| crystal | system | theory | remark | standard deviation over sites of the vertical level above valence band (charge +1 to +2) [eV] |
|---|---|---|---|---|
| amorphous ZrO2 | interstitial Al | HSE06 | this method missed its lab check; a learned potential made the glass | 0.68 |